First-principles data

PET-OMat-S (machine-learned potential) predicts that the Zn-Rh compound ZnRh (No. 221) has a unit cell volume (2 atoms) of 27.61 Å³.

SevenNet-l3i5 (machine-learned potential) predicts that Cs₄BeAs₂ (cesium beryllium arsenide) (No. 166) has a unit cell volume (hexagonal axes) of 964.5 Å³ and a number of atoms in the cell of 21.

HSE06+D3 predicts that C4H5IN2O (P-1) has a volume of the unit cell of 319.5 Å³ and a number of atoms in the cell of 26.

MS2 predicts that orthorhombic elemental iodine has a volume of the conventional unit cell of 358.7 Å³ and a number of atoms in the cell of 8.

DFT-r2SCAN predicts that KBaB3O6 (P6322) has a volume of the unit cell of 298.5 Å³ and a number of atoms in the cell of 22.

DFT-r2SCAN gives As₃S₄Y₈ (No. 12) a cell volume V (Z = 2) of 714.6 Å³.

DFT-PBEsol gives Sr2SeSO6 (Pm) a cell volume (10 atoms) of 145.1 Å³ and a volume per atom of 14.51 Å³.

DFT-PBEsol predicts that the Ni-Al-Sn compound Ni₄Al₃Sn (No. 229) has a conventional cell volume (16 atoms) of 202.3 Å³.

DFT-PBEsol predicts that CN₃Zr₄ (No. 10) has a unit cell volume of 96.20 Å³, a number of atoms in the cell of 8 and a volume per atom of 12.02 Å³.

DFT-PBEsol predicts that Hf2ZrSe4S2 (Cm) has a cell volume of 428.8 Å³ and a number of atoms in the cell of 18.

DFT-r2SCAN predicts that the Zr-Cu compound Zr₃Cu₅ (No. 42) has a cell volume (320 atoms) of 5101 Å³.

rVV10 predicts that MgV₂Br₆ (magnesium vanadium bromide) (No. 12) (remark: not the ground state) has a conventional cell volume (18 atoms) of 469.8 Å³ and a volume per atom of 26.10 Å³.

DFT-r2SCAN gives RbPtUS₃ (rubidium platinum uranium sulfide) (No. 63) a unit cell volume (24 atoms) of 594.5 Å³.

DFT-r2SCAN gives the Mg-Ag-Cd compound MgAg₂Cd (No. 225) a conventional cell volume of 292.8 Å³ and a number of formula units Z of 4.

optB86b-vdW gives B₄S₃Se₃ (No. 190) a conventional cell volume of 457.2 Å³ and a number of formula units Z of 2.

DFT-r2SCAN gives CaMgZn2Ga2 (P-3m1) a cell volume (6 atoms) of 115.3 Å³.

DFT-r2SCAN predicts that Ga₅TiO₄ (gallium titanium oxide) (No. 164) has a cell volume V of 134.5 Å³, a number of formula units Z of 1 and a volume per atom of 13.45 Å³.

DFT-PBEsol gives Y2F3Cl3 (P-6m2) (remark: doubtful) a cell volume of 132.9 Å³ and a number of atoms in the cell of 8.

MACE-MPA-0+D3(BJ) (machine-learned potential) gives La₃NbO₇ (lanthanum niobium oxide) (No. 63) a unit cell volume of 655.3 Å³ and a number of formula units Z of 4.

optB88-vdW gives NaLaTe₂ (sodium lanthanum telluride) (No. 166) a unit cell volume (hexagonal axes, Z = 3) of 413.5 Å³.

DFT-PBEsol gives NaCl-type stannous telluride a volume of the unit cell (Z = 4) of 248.8 Å³.

DFT-PBEsol gives TiP₄ (titanium phosphide) (No. 65) a unit-cell volume of 156.7 Å³, a number of formula units Z of 2 and a volume per atom of 15.67 Å³.

DFT-PBEsol predicts that NiPdSTe (No. 156) has a cell volume V of 68.81 Å³ and a number of formula units Z of 1.

HSEsol predicts that Ti₆WO₁₂ (titanium tungsten oxide) (No. 148) has a unit cell volume (hexagonal axes) of 578.5 Å³ and a number of atoms in the cell of 57.

PET-MAD-S 1.6 (machine-learned potential) predicts that ordered Al₀.₅In₀.₅ (No. 51) has a unit cell volume of 83.39 Å³ and a number of atoms in the cell of 4.

DFT-r2SCAN predicts that Sc3MgNi4 (R-3m) has a cell volume (hexagonal axes, 24 atoms) of 363.1 Å³.

DFT-PBEsol predicts that Ca2FeH6 (Fm-3m) has a conventional cell volume of 332.2 Å³, a number of formula units Z of 4 and a volume per atom of 9.227 Å³.

DFT-PBEsol predicts that titanium disilicide (TiSi₂) (No. 225) has a volume of the conventional unit cell of 203.5 Å³ and a number of atoms in the cell of 12.

MACE-MPA-0 (machine-learned potential) predicts that LiAuMoSe₄ (lithium gold molybdenum selenide) (No. 82) has a volume of the conventional unit cell of 406.1 Å³ and a number of atoms in the cell of 14.

r2SCAN+U gives MnGeO4 (Pmn21) a unit cell volume (12 atoms) of 111.5 Å³.

DFT-HSE06 gives AlSb (P42/mnm) a unit cell volume of 247.1 Å³ and a number of atoms in the cell of 8.

r2SCAN+rVV10 gives RhPtAg2Cd4 (P4/mmm) a cell volume V of 138.9 Å³ and a number of formula units Z of 1.